DFT results

Q: What does r²SCAN give for Ag1 Ga6 (P4/mmm)?
A: The shear modulus is 15.0 GPa, the Young's modulus is 41.8 GPa, the Poisson ratio is 0.39, the density is 6.87 g/cm³, the hydrostatic bulk modulus is 64.8 GPa and the universal anisotropy index is 1.6.

Q: What does r²SCAN give for Au4 La2 Si3 Zn1 (P-4m2)?
A: The shear modulus is 47.4 GPa, the Young's modulus is 125 GPa, the Poisson ratio is 0.32, the density is 10.2 g/cm³, the hydrostatic bulk modulus is 114 GPa and the universal anisotropy index is 0.52.

Task: estimate the r²SCAN result for Al12 Ba2 Pd7 (P-6).
Answer: shear modulus 33.7 GPa, Young's modulus 90.7 GPa, Poisson ratio 0.35, density 5.94 g/cm³, hydrostatic bulk modulus 98.5 GPa and universal anisotropy index 0.14

Q: What does r²SCAN+rVV10 give for Cu1 Nb1 Se6 W2 (P63/mcm)?
A: The shear modulus is 43 GPa and the Young's modulus is 110 GPa.

Q: What does r²SCAN+U give for Cr2 O24 P6 Sb1 Ti3 (P1)?
A: The shear modulus is 40.5 GPa, the Young's modulus is 105 GPa, the Poisson ratio is 0.29, the density is 3.38 g/cm³, the hydrostatic bulk modulus is 80.4 GPa and the universal anisotropy index is 0.52.

Task: estimate the r²SCAN+rVV10 result for Ag1 Ge7 Te16 (I-4).
Answer: shear modulus 11 GPa and Young's modulus 29 GPa

Task: estimate the r²SCAN+U result for Al2 Cr1 La3 O9 (P-3m1).
Answer: shear modulus 134 GPa, Young's modulus 331 GPa, Poisson ratio 0.24, density 6.64 g/cm³, hydrostatic bulk modulus 209 GPa and universal anisotropy index 0.02

Task: estimate the r²SCAN result for Co1 Ni2 Sn4 (R-3m).
Answer: shear modulus 49.3 GPa, Young's modulus 127 GPa, Poisson ratio 0.29, density 8.40 g/cm³, hydrostatic bulk modulus 101 GPa and universal anisotropy index 0.24

Task: estimate the r²SCAN+U result for Cu1 Fe1 O5 Rh2 (P-6m2).
Answer: shear modulus 57 GPa and Young's modulus 157 GPa

Task: estimate the r²SCAN result for O8 P2 Rh1 Sr1 (C2/m).
Answer: shear modulus 43.8 GPa, Young's modulus 111 GPa, Poisson ratio 0.27, density 4.16 g/cm³, hydrostatic bulk modulus 69.6 GPa and universal anisotropy index 0.73

Task: estimate the r²SCAN result for CaZrRh4 (F-43m).
Answer: shear modulus 75.0 GPa, Young's modulus 197 GPa, Poisson ratio 0.31, density 8.94 g/cm³, hydrostatic bulk modulus 177 GPa and universal anisotropy index 0.31

Task: estimate the r²SCAN result for Ga1 Rh4 Sc3 (R-3m).
Answer: shear modulus 69.9 GPa, Young's modulus 183 GPa, Poisson ratio 0.31, density 8.17 g/cm³, hydrostatic bulk modulus 163 GPa and universal anisotropy index 0.06

Task: estimate the r²SCAN result for B1 La1 Si1 (P-6m2).
Answer: shear modulus 100 GPa, Young's modulus 234 GPa, Poisson ratio 0.16, density 5.65 g/cm³, hydrostatic bulk modulus 116 GPa and universal anisotropy index 0.23

Q: What does r²SCAN give for B2 Co4 I1 La3 Si2 (I-4m2)?
A: The shear modulus is 33 GPa and the Young's modulus is 89 GPa.

Q: What does r²SCAN give for LiCdBO3 (P-6)?
A: The shear modulus is 29.6 GPa, the Young's modulus is 80.6 GPa, the Poisson ratio is 0.36, the density is 4.56 g/cm³, the hydrostatic bulk modulus is 94.7 GPa and the universal anisotropy index is 3.8.
In the lab, it shows a density of 4.5 g/cm³ (hexagonal, single crystal).

Q: What does r²SCAN give for Al2 Sn1 Y1 (P4/mmm)?
A: The shear modulus is 27.8 GPa, the Young's modulus is 73.7 GPa, the Poisson ratio is 0.32, the density is 5.09 g/cm³, the hydrostatic bulk modulus is 69.6 GPa and the universal anisotropy index is 0.16.